Simulation summary

formula  space group  lab value  method  remark  result
Sc4PtGa3  Pmm2  -  r2SCAN  -  density 6.28 g/cm³; energy above competing phases 20 meV/atom; cohesive energy 4.63 eV/atom; states at Fermi level 0.57 per eV per atom
CuTe5  Cmcm  -  rev-vdW-DF2  -  density 6.68 g/cm³; energy above competing phases 52 meV/atom; states at Fermi level 0.48 per eV per atom
BN  F-43m  density = 3.489 g/cm³ (zincblende, theoretical (X-ray) density), cohesive energy = 6.7 eV per atom (zincblende)  r2SCAN  -  density 3.50 g/cm³; cohesive energy 6.81 eV/atom
CoGeS4  P1  -  r²SCAN+rVV10  -  density 3.79 g/cm³; energy above competing phases 132 meV/atom; cohesive energy 3.88 eV/atom
Ba2CuUO6  I4/mmm  -  r2SCAN  -  density 7.51 g/cm³
Ca2CoIrO6  P2_1/c  -  r2SCAN  -  density 6.31 g/cm³; energy above competing phases 54 meV/atom; cohesive energy 5.27 eV/atom
MgVO2  Fd-3m  -  r²SCAN+U  -  density 4.60 g/cm³; energy above competing phases 3 meV/atom
ordered AlP0.4As0.4Sb0.2  R3m  -  r2SCAN  -  density 3.369 g/cm³; mean distance to the nearest neighbour 2.429 Å; lattice constant a 4.023 Å; lattice constant c 49.43 Å; mean distance from the Al site to its 4 nearest neighbours 2.469 Å
Ni3PdSb3  R-3m  -  r²SCAN+rVV10  -  density 9.07 g/cm³; energy above competing phases 43 meV/atom; cohesive energy 4.19 eV/atom; states at Fermi level 0.54 per eV per atom
La11Ru4Cd9  Cmmm  -  r2SCAN  -  density 7.49 g/cm³; energy above competing phases 17 meV/atom; cohesive energy 3.61 eV/atom; states at Fermi level 0.75 per eV per atom
Bi2ZrO5  P4_2  -  r²SCAN+rVV10  -  density 8.08 g/cm³; energy above competing phases 35 meV/atom; cohesive energy 5.40 eV/atom
melt-quenched amorphous 77HfO2–23TiO2 (mol%)  -  -  r²SCAN+rVV10  a learned potential made the glass  density 8.390 g/cm³; Young's modulus 146.527 GPa; mean coordination of the cations 6.310; mean bond length 2.077 Å; formation energy -3.638 eV/atom
TiNb2WSe2  C2/m  -  r2SCAN  -  density 8.84 g/cm³; energy above competing phases 115 meV/atom; cohesive energy 5.74 eV/atom; states at Fermi level 0.53 per eV per atom
Sc4Sb3S  Cmmm  -  r2SCAN  -  density 5.09 g/cm³; energy above competing phases 62 meV/atom; cohesive energy 4.64 eV/atom; states at Fermi level 0.30 per eV per atom
WSi2O7  C2  -  r²SCAN+rVV10  -  density 4.62 g/cm³; energy above competing phases 15 meV/atom
TiAl5  P2/m  -  r2SCAN  -  density 3.18 g/cm³; cohesive energy 3.99 eV/atom; states at Fermi level 0.423 per eV per atom
Sc6MnBi2  P-62m  -  r2SCAN  -  density 5.76 g/cm³
Mo  P6_3/mmc  Mo (Im-3m): cohesive energy = 157 kcal/mol (300 K); Mo (bc cubic, Im-3m): density = 10.2 g/cm³ (293 K)  r2SCAN  -  density 9.98 g/cm³; cohesive energy 5.13 eV/atom; states at Fermi level 1.141 per eV per atom
Sr2LaRh4Sb3  P-4m2  -  r2SCAN  -  density 7.79 g/cm³
Al5N4Sb  I-4m2  -  r2SCAN  -  density 3.840 g/cm³; mean distance to the nearest neighbour 2.013 Å; lattice constant a 3.100 Å; lattice constant c 28.14 Å; mean distance from the Sb site to its 4 nearest neighbours 3.096 Å
B3C10N3  Cm  -  r2SCAN  -  density 2.17 g/cm³; energy above competing phases 47 meV/atom; cohesive energy 7.29 eV/atom
CsCu3S2  C2/m  -  HSE06  -  density 5.309 g/cm³; mean distance to the nearest neighbour 2.487 Å; lattice constant a 14.90 Å; lattice constant b 3.980 Å; lattice constant c 8.765 Å; β of the conventional cell 111.1 °
Zn16RuSi15O48  P1  -  r2SCAN  -  density 4.35 g/cm³; energy above competing phases 65 meV/atom; cohesive energy 5.31 eV/atom
NiTaO4  I4_1md  -  r2SCAN  -  density 7.93 g/cm³; energy above competing phases 55 meV/atom; cohesive energy 6.19 eV/atom
ScV2Ni9  P4/mmm  -  r2SCAN  -  density 8.21 g/cm³
Pb2MoO4  P2_1/c  -  r²SCAN+U  -  density 7.90 g/cm³; energy above competing phases 2 meV/atom
amorphous Fe83B12Co5  -  -  r2SCAN  a learned potential made the glass  density 7.50 g/cm³
Cu9Fe9S16  P-42m  density = 4.37 g/cm³ (mooihoekite, calculated from unit cell, X-ray)  r2SCAN  -  density 4.44 g/cm³
Ca2Pd3  Immm  -  r2SCAN  -  density 6.34 g/cm³; energy above competing phases 7 meV/atom; cohesive energy 3.99 eV/atom; states at Fermi level 0.31 per eV per atom
amorphous Ge18Te67.2Se14.8  -  -  a learned potential  -  density 5.190 g/cm³; number density 28.28 atoms/nm³; mean coordination 2.513
Mg4SSe2Te  Aem2  -  HSE06  -  density 3.197 g/cm³; mean distance to the nearest neighbour 2.538 Å; lattice constant a 8.512 Å; lattice constant b 8.492 Å; lattice constant c 11.92 Å
amorphous Ga27Te59Se14  -  -  r²SCAN+rVV10  a learned potential made the glass  density 5.286 g/cm³; Young's modulus 23.500 GPa; mean coordination 2.873; mean bond length 2.639 Å; formation energy -0.230 eV/atom